- Ba2SnTeSe5 (Cmc21, no. 36): r2SCAN+rVV10 unit-cell volume (Z = 4) 1119 Å³, volume per atom 31.09 Å³
- Sc2AlB3N6 (P3m1, no. 156): LDA unit-cell volume (Z = 1) 123.1 Å³
- 24H-CdI2 (P3m1, no. 156): r2SCAN+D3(BJ) unit cell volume (36 atoms) 1301 Å³, volume per atom 36.14 Å³
- SrGa2Br5Cl (P212121): r2SCAN+rVV10 cell volume 1061 Å³, number of formula units Z 4, volume per atom 29.48 Å³
- spinel MnFe2O4: r2SCAN+U+rVV10 cell volume V (56 atoms) 616.0 Å³
- Ta2Ti3C2N3 (P3m1, no. 156): PBEsol unit cell volume 103.3 Å³, number of formula units Z 1
- Gd2Y3P4 (P-3m1, no. 164): r2SCAN+rVV10 unit cell volume 219.9 Å³, number of atoms in the cell 9, volume per atom 24.43 Å³
- LaInS2 (Pmma, no. 51): r2SCAN+SOC conventional cell volume 203.9 Å³, number of formula units Z 2, volume per atom 25.49 Å³